Crystal & Space group & Method & Plasma frequency [eV] & Rms Fermi velocity [×10⁵ m/s] & Resistivity times mean free path [×10⁻¹⁶ Ω m²] & Lowest plasma frequency [eV] & Highest plasma frequency [eV] & Resistivity times mean free path along best axis [×10⁻¹⁶ Ω m²] \\
\hline
Ti3Ta2NbC6 & C2/m & r²SCAN & 5.81 & 6.98 & 10.6 & 5.54 & 6.03 & 9.90 \\